First-principles data

crystal; symmetry; system; theory; remark; result
RbNaHo2O4; P-6m2; -; r²SCAN; -; formation energy from the elements -3.03 eV per atom
non-crystalline Al₂MgO₄; -; Nb substituting for Al, avg. over sites; r²SCAN; "the same calculation in HSE06 failed its lab check; a learned potential made the glass"; "trap level E_t − E_v (2+/+) 2.31 eV; trap level E_t − E_v (+/0) 3.13 eV; trap level E_t − E_v (0/−) 3.88 eV"
V₂SiO₅; Fddd, orthorhombic; -; Boltzmann equation in r2SCAN+U; -; mean phonon Γ/ω (r2SCAN+U, 300 K) 1.4 %
Tl2Y2ZrSe6; C2/m; -; r2SCAN+rVV10; -; splitting of the top two valence bands 0.56 eV